DFT results

At the PBE+U level, rhombohedral ordered Mg0.5Zn0.5Fe2O4 [No. 160] shows a cell volume V (hexagonal axes, 42 atoms) of 460.7 Å³.